Calculated properties

According to r²SCAN, tetragonal Sr2Rh4InSb3 [P-4m2] has a bare plasma frequency ω_pl of 3.76 eV, a root-mean-square Fermi velocity of 4.47 ×10⁵ m/s, an interconnect figure of merit ρλ of 16.4 ×10⁻¹⁶ Ω m², a lowest free-carrier plasma energy of 3.26 eV, a maximum Drude plasma frequency of 3.99 eV and a figure of merit ρλ along the optimal transport axis of 14.1 ×10⁻¹⁶ Ω m². At the r2SCAN+rVV10 level, Na2LiBiI6 [R3] shows a formation energy from the elements of -1.1 eV per atom. At the r2SCAN+rVV10 level, the cubic CoAl (110)/rhombohedral Bi2Se3 (0001) interface (remark: this method failed a lab check: work of separation) shows a work of separation of 1.22 J/m². At the r²SCAN level, monoclinic K2UB2O7 [C2/c] shows an E_hull of 0.0 meV/atom, a cohesive energy (E_coh) of 6.09 eV per atom, a density of 4.21 g cm⁻³ and a formation energy with SOC of -2.817 eV per atom. According to r2SCAN shifted to the HSE06 gap, orthorhombic BaAsO2Cl [Cmcm] has an E_onset (direct absorption, α = 1/μm) of 4.50 eV, a theoretical offset of the absorption onset above the band gap of 0.29 eV, an E_onset (direct absorption, α = 10/μm) of 5.83 eV, an absorption coefficient at 589 nm from direct transitions of 0.00 per μm and an ideal solar conversion efficiency of a 0.5 micron thick PV cell without phonon-assisted absorption of 0.0 %. According to r2SCAN shifted to the HSE06 gap+SOC, rhombohedral Na4MgU3N8 [R-3m] has an ordinary refractive index at 589 nm of 2.84 and a refractive index n_c at 589 nm of 2.25. According to SG4, WC-type RuB (-1% biaxial strain in the (10-10) plane) has a wavenumber of the lowest-lying optical phonon at the Brillouin zone centre (negative if imaginary) of 575.3 cm-1. At the HSE level, orthorhombic SmPS [Pnma] (remark: 4f levels left out) shows a theoretical direct gap E_g^dir of 1.15 eV. At the r2SCAN+rVV10 level, La3SbS6 [Cmc21] shows a formation energy from the elements of -1.9 eV per atom. According to r²SCAN, tetragonal SrAuIn2Ge [I4mm] has a superconducting Tc (mu* = 0.10) of 0.00 K and a superconducting Tc (mu* = 0.16) of 0.00 K. According to r²SCAN, a (112) slab of orthorhombic CaIrZn [Cmcm] has a WF of 3.3 eV. At the DFT-LDA level, rhombohedral WV2C2 [R-3m] shows a formation energy from the elements of -0.3 eV per atom. According to r²SCAN, rhombohedral Li2Pt3Sb2 [R3m] has a 5d-projected local density of states at the Fermi level per eV per platinum atom of 0.46, a 5s-projected local density of states at the Fermi level per eV per antimony atom of 0.096 and a 5p-projected local density of states at the Fermi level per eV per antimony atom of 0.51. At the r²SCAN level, orthorhombic CuMnGeS4 [Imma] shows a one-dimensional rms displacement of Cu atoms at 298 K of 0.104 Å, a one-dimensional rms displacement of Mn atoms at 298 K of 0.084 Å, a one-dimensional rms displacement of Ge atoms at 298 K of 0.092 Å and a one-dimensional rms displacement of S atoms at 298 K of 0.091 Å. According to r²SCAN, orthorhombic MnPd14Te [Amm2] has a Fermi-level density of states of 1.13 per eV per atom. At the MACE-MPA-0 (machine-learned potential) level, Rb3NiH6 [Fm-3m] shows a formation energy from the elements of -0.2 eV per atom. At the MACE-MPA-0 (machine-learned potential) level, hexagonal La3Ag2NiSn3 [P-62m] (remark: without LO-TO splitting) shows an ω_max(Γ) of 147 cm-1. At the PBE0 level, C on N's site next to Si on Al's site in wurtzite AlN [P63mc] shows an E_b for C_N^{+1} + Si_Al^{+1} -> (C_N-Si_Al)^{+2} (positive = bound) of -0.16 eV, an E_b for C_N^{0} + Si_Al^{+1} -> (C_N-Si_Al)^{+1} (positive = bound) of 0.49 eV and an E_b for C_N^{-1} + Si_Al^{+1} -> (C_N-Si_Al)^{0} (positive = bound) of 1.24 eV. According to r2SCAN+U, monoclinic CuMgP2O7 [P21/c] has an E_hull of 0.0 meV/atom and a density of 3.67 g cm⁻³. According to PET-MAD-S 1.6 (machine-learned potential), rhombohedral HfNF [R-3m] has a wavenumber of the lowest-lying optical phonon at the Brillouin zone centre (negative if imaginary) of 111.5 cm-1. According to r²SCAN, orthorhombic NbFeSi [Cmcm] has an average partial charge on niobium by Bader partitioning of 1.05 e, an average partial charge on iron by Bader partitioning of -0.18 e and an average partial charge on silicon by Bader partitioning of -0.87 e. According to HSE06+SOC, the junction between AlAs1−xPx (x = 0.9375) and GaAs1−xPx (x = 0.875), pseudomorphic on AlP(001) has a conduction band offset ΔE_c (positive if lower in AlAs0.0625P0.9375) of 0.600 eV, a valence band offset ΔE_v (positive if lower in GaAs0.125P0.875) of -0.638 eV, a theoretical band gap of AlAs0.0625P0.9375 of 2.185 eV and a theoretical band gap of GaAs0.125P0.875 of 2.147 eV. At the perturbation theory (r2SCAN) level, cubic Lu3Cu3Sb4 [I-43d] (temperature: 600, bands: hse06, carriers: holes, doping: 19) shows a high-frequency dielectric constant used as input to AMSET of 23.3. According to r²SCAN, Np-237 Moessbauer spectrometry of orthorhombic Pb2CoNpO8 [Cmmm] has an isomer shift at Np nuclei (NpAl2 standard) of -59 mm/s. At the r2SCAN+rVV10 level, a (112) slab of tetragonal ordered Hg0.5Cd0.5Te [P-4m2] (HgCdTe2 termination above HgCdTe2, from the bulk band edges) shows a conduction band minimum below the vacuum level of 4.9 eV. According to r²SCAN, TiCo6Al5 [Cmmm] has a 3d-projected local density of states at the Fermi level per eV per titanium atom of 0.29, a 3d-projected local density of states at the Fermi level per eV per cobalt atom of 0.28 and a 3p-projected local density of states at the Fermi level per eV per aluminum atom of 0.12. According to r²SCAN, a (010) slab of orthorhombic ordered Cd0.2Zn0.8Se0.8S0.2 [Imm2] (Se termination above Zn and Zn and, on the other side, Se termination above Zn and CdS) has a mean surface energy γ of 0.40 J/m² and an average isotropic surface stress (positive = tensile) of 0.5 N/m. According to HSE, rhombohedral Ho7PtI12 [R-3] (remark: 4f moments left out) has a maximum absolute local magnetic moment on Ho (atomic-sphere integration) of 0.27 μ_B. At the r²SCAN level, rhombohedral Ca4AuInPb2 [R-3m] shows a reflectivity at 450 nm of 53 %, a reflectivity at 550 nm of 66 %, a reflectivity at 633 nm of 74 % and a reflectivity at 650 nm of 75 %. At the r2SCAN+rVV10 level, a-Zn0.42Sn0.31Ga0.22In0.05O1.45 (remark: a learned potential made the glass) shows a specific heat capacity in the harmonic approximation at 500 K of 0.507 J/(g K) and a specific heat capacity in the harmonic approximation at 600 K of 0.522 J/(g K). According to r²SCAN, tetragonal Cu15AuAl4 [P4/mmm] has a reflectance dip wavelength of 460 nm and a reflectivity at the bottom of the spectral dip of 48 %. At the r²SCAN level, tetragonal Sc2TaGe2 [P4/mbm] shows a 3d-projected local density of states at the Fermi level per eV per scandium atom of 0.37, a 5d-projected local density of states at the Fermi level per eV per tantalum atom of 0.68, a 4s-projected local density of states at the Fermi level per eV per germanium atom of 0.003 and a 4p-projected local density of states at the Fermi level per eV per germanium atom of 0.10.